MACE-MPA-0 (machine-learned potential) gives trigonal AsNO in P3$_2$, no. 145 a conventional cell volume (9 atoms) of 131.9 Å³. r²SCAN gives monoclinic WNdO$_4$Cl in C2/m, no. 12 a conventional cell volume (28 atoms) of 528.6 Å³. PET-OMat-S (machine-learned potential) gives orthorhombic Sr$_3$GeH$_2$ in Cmcm, no. 63 a conventional cell volume of 619.9 Å³, a number of formula units Z of 4 and a volume per atom of 25.83 Å³. r2SCAN+rVV10 gives PuO2(SO4) in P-1 a conventional cell volume (16 atoms) of 224.0 Å³ and a volume per atom of 14.00 Å³. GGA-PBE predicts that Y4Ir2CuBr2 in I4/mmm has a conventional cell volume of 437.9 Å³ and a number of formula units Z of 2. r2SCAN0 gives orthorhombic TaZr$_3$Ca$_{23}$RbO$_{32}$ in Fmm2, no. 42 a conventional cell volume (Z = 4) of 3490 Å³. PET-OMat-S+D3(BJ) (machine-learned potential) gives trigonal Sr$_3$SSe$_2$ in P$\bar{3}$m1, no. 164 a conventional cell volume of 173.9 Å³ and a number of atoms in the cell of 6. r²SCAN gives rhombohedral Hf$_2$LuCsO$_6$ in R$\bar{3}$, no. 148 a conventional cell volume (hexagonal axes, Z = 3) of 599.4 Å³ and a volume per atom of 19.98 Å³. MACE-MPA-0 (machine-learned potential) predicts that cubic SnRuBa$_2$O$_6$ in Fm$\bar{3}$m, no. 225 has a conventional cell volume of 568.7 Å³ and a number of formula units Z of 4. GGA-PBEsol gives B2 FeCo a conventional cell volume (2 atoms) of 22.02 Å³. SCAN+rVV10 gives tetragonal Be$_4$CsAs$_3$ in P4/mmm, no. 123 a conventional cell volume of 148.8 Å³ and a number of formula units Z of 1. MS-B86bl predicts that tetragonal Hg$_2$Ca$_3$SrGe$_2$ in P$\bar{4}$m2, no. 115 has a conventional cell volume of 217.3 Å³, a number of formula units Z of 1 and a volume per atom of 27.16 Å³. vdW-DF2 predicts that hexagonal PtYP in P$\bar{6}$m2, no. 187 has a conventional cell volume (Z = 1) of 62.36 Å³ and a volume per atom of 20.79 Å³. GGA-PBEsol gives hexagonal CdSe a conventional cell volume of 112.5 Å³ and a number of formula units Z of 2. r²SCAN predicts that Mn2Fe3Ge in P63/mmc has a conventional cell volume of 158.9 Å³, a number of atoms in the cell of 12 and a volume per atom of 13.24 Å³. GGA-PBEsol predicts that trigonal AlInPSb in P3m1, no. 156 has a conventional cell volume of 108.8 Å³, a number of atoms in the cell of 4 and a volume per atom of 27.21 Å³. GGA-PBEsol predicts that triclinic GaAl$_4$N$_3$As$_2$ in P1, no. 1 has a conventional cell volume (Z = 1) of 145.2 Å³. GGA-PBE gives fluorite-type LuH$_2$ a conventional cell volume of 125.9 Å³ and a number of atoms in the cell of 12. r²SCAN gives MgNb35N18 in Cm a conventional cell volume (Z = 2) of 1454 Å³ and a volume per atom of 13.46 Å³. DFT-LDA gives orthorhombic Al$_5$GaAsP$_5$ in Pmm2, no. 25 a conventional cell volume (12 atoms) of 243.9 Å³. HSE06+D3 predicts that hexagonal MoS$_2$ in P$\bar{6}$m2, no. 187 has a conventional cell volume (Z = 1) of 54.84 Å³ and a volume per atom of 18.28 Å³. PET-MAD-S 1.6 (machine-learned potential) gives WMoGeSi3 in Pm a conventional cell volume of 164.7 Å³ and a number of formula units Z of 2. PET-MAD-S 1.6 (machine-learned potential) predicts that rhombohedral Al$_2$Sc$_5$N$_7$ in R$\bar{3}$m, no. 166 has a conventional cell volume (hexagonal axes, Z = 3) of 436.8 Å³. GGA-PBEsol predicts that rhombohedral Hf$_2$Nb$_2$C$_3$ in R3m, no. 160 has a conventional cell volume (hexagonal axes, Z = 3) of 272.8 Å³ and a volume per atom of 12.99 Å³.